First-principles data

Compound	Symmetry	Functional	Dimensionless figure of merit at 900 K, optimized over hole concentration, with the phonon thermal conductivity scaled from 300 K
LaAgOTe	#129	derived from AMSET without the carriers' screening of phonons (r2SCAN's bands fitted to HSE06's, with spin-orbit coupling), and from the phonons' Boltzmann equation (r2SCAN)	0.57